Simulation summary

At the DFT (r2SCAN) level, bcc Fe shows a volume of the unit cell (2 atoms) of 23.48 Å³. According to DFT (r2SCAN), CoZnSn2O6 (R3) has a volume of the unit cell (hexagonal axes) of 341.2 Å³, a number of formula units Z of 3 and a volume per atom of 11.37 Å³. At the MEAM (force field) level, V2Pd3 (Cmcm) shows a volume of the unit cell (Z = 4) of 288.2 Å³. According to DFT (PBEsol), Pd2Pt6Si (Immm) has a volume of the unit cell of 262.5 Å³, a number of formula units Z of 2 and a volume per atom of 14.58 Å³. According to DFT (r2SCAN), NaCu3Mg4O12 (Im-3) has a volume of the unit cell (Z = 2) of 424.0 Å³ and a volume per atom of 10.60 Å³. According to DFT (PBEsol), Ca2Rh2Sb (C2/c) has a volume of the unit cell (20 atoms) of 428.1 Å³. According to SevenNet-l3i5 (machine-learned potential), TiMoSi2 (Pmn21) has a volume of the unit cell of 116.5 Å³ and a number of atoms in the cell of 8. According to DFT (PBEsol), Ta3Nb4 (R3m) has a volume of the unit cell (hexagonal axes, Z = 3) of 368.7 Å³ and a volume per atom of 17.56 Å³. According to DFT (PBEsol), HfZr3Co4Ni4In4 (P-43m) has a volume of the unit cell of 239.0 Å³ and a number of formula units Z of 1. At the r²SCAN+D3(BJ) level, In3P2Sb (P3m1) shows a volume of the unit cell of 169.9 Å³ and a number of formula units Z of 1. According to vdW-DF2, L10 FePt (P4/mmm) has a volume of the unit cell of 30.62 Å³ and a number of atoms in the cell of 2. According to DFT (r2SCAN), MgZnTe2 (Pnma) has a volume of the unit cell of 579.5 Å³, a number of formula units Z of 4 and a volume per atom of 36.22 Å³. According to DFT (PBE), CdIn3 (P63/mmc) has a volume of the unit cell (8 atoms) of 210.7 Å³. At the revTPSS level, ZrSi3O8 (C2/m) shows a volume of the unit cell (24 atoms) of 217.2 Å³ and a volume per atom of 9.049 Å³. At the DFT (PBEsol) level, InGaScAlO6 (R3) shows a volume of the unit cell (hexagonal axes) of 316.8 Å³ and a number of atoms in the cell of 30. According to DFT (PBE), RhBe4Ge (F-43m) has a volume of the unit cell (24 atoms) of 239.5 Å³. According to DFT (r2SCAN), MnCrVS3 (Cc) has a volume of the unit cell (24 atoms) of 391.7 Å³. At the DFT (PBEsol) level, Pb5Sn4Te10 (C2/m) shows a volume of the unit cell (Z = 2) of 1238 Å³. At the DFT (r2SCAN) level, cubic GeTe shows a volume of the unit cell of 213.4 Å³, a number of atoms in the cell of 8 and a volume per atom of 26.68 Å³. According to DFT (PBEsol), Ti4InGaC2 (R-3m) has a volume of the unit cell (hexagonal axes) of 336.0 Å³ and a number of formula units Z of 3. At the hybrid DFT (HSE06) level, Gd2Ru3Pt (R-3m) shows a volume of the unit cell (hexagonal axes, 18 atoms) of 324.3 Å³. At the DFT (LDA) level, HfZrMoSi2 (Cmmm) shows a volume of the unit cell (20 atoms) of 323.8 Å³. At the DFT (PBEsol) level, Ba2CoWO6 (Fm-3m) shows a volume of the unit cell (40 atoms) of 521.5 Å³ and a volume per atom of 13.04 Å³. At the r²SCAN+rVV10 level, MoSe2 (P31m) shows a volume of the unit cell of 189.4 Å³ and a number of formula units Z of 3. At the PBE+D3(BJ) level, AsTaF8 (Cmmm) shows a volume of the unit cell (20 atoms) of 304.1 Å³. According to DFT (r2SCAN), KTa3O5F6 (P-62m) has a volume of the unit cell (Z = 1) of 235.5 Å³. At the DFT (r2SCAN) level, ZrNbN2 (P3m1) shows a volume of the unit cell of 136.4 Å³ and a number of formula units Z of 3. At the r²SCAN+U+rVV10 level, SnVO4 (Cmmm) shows a volume of the unit cell (12 atoms) of 130.3 Å³ and a volume per atom of 10.86 Å³. At the DFT (PBEsol) level, Ba2ZrHfO6 (P4/mmm) shows a volume of the unit cell of 145.3 Å³ and a number of atoms in the cell of 10. At the DFT (r2SCAN) level, NaLi5B2N4 (P21) shows a volume of the unit cell of 236.6 Å³ and a number of formula units Z of 2. At the DFT (r2SCAN) level, GePb4C4Sn (I-4) shows a volume of the unit cell of 404.4 Å³ and a number of formula units Z of 2. At the DFT (r2SCAN) level, La8CuGe5 (I-4) shows a volume of the unit cell of 816.8 Å³ and a number of atoms in the cell of 28.